At the DFT-r2SCAN level, rhombohedral lanthanum oxide fluoride shows a strongest infrared line of 210 cm-1, a strongest infrared line's intensity of 683 km/mol, a total infrared intensity of 1795 km/mol and a highest polar longitudinal frequency of 531 cm-1.
At the DFT-HSE06 level, B8 aluminium phosphide (external pressure of 4 GPa) shows a lowest optical phonon at the zone centre (negative if imaginary) of 203.1 cm⁻¹.
According to r2SCAN shifted to the HSE06 gap, Na4SnSi2Se6 in C2 has a theoretical onset above band gap of 0.23 eV, an onset of direct absorption at 10 per μm of 2.89 eV, a direct absorption at 589 nm of 0.00 per μm and an efficiency of an ideal solar cell 0.5 μm thick by direct absorption of 10.5 %.
According to HSE06 with spin–orbit coupling, electron carriers in molybdenum dioxydifluoride in Cmcm has a highest power factor over relaxation time (300 K) of 14 ×10¹⁰ W/(m K² s), a highest power factor over relaxation time (600 K) of 34 ×10¹⁰ W/(m K² s) and a highest power factor over relaxation time (900 K) of 56 ×10¹⁰ W/(m K² s).
At the DFT-r2SCAN level, Ag2CuPO4 in P1 (remark: signs depend on the cell's orientation) shows a second-harmonic coefficient (d12) of -18.8 pm/V, a second-harmonic coefficient (d13) of -12.2 pm/V, a second-harmonic coefficient (d32) of -8.39 pm/V and a second-harmonic coefficient (d14) of 5.10 pm/V.
According to r2SCAN with spin–orbit coupling, Nb6FeIn in Pm-3 has an orbital moments (spins along a, Fe) of 0.050 μB.
At the DFT-HSE06 level, TiVMn2S8 in P-1 shows a net magnetic moment of 0.6 μB per atom.
According to DFT-PBEsol, BaCuInSn2 in Imm2 has a volume of 26 Å³ per atom.